We ran r2SCAN meta-GGA on the (0 0 1) facet of TaCu$_{2}$AgS$_{4}$ in No. 111 (half a layer of Ag termination above 2 S, from the bulk band edges) and found that its surface ionization energy is 4.34 eV.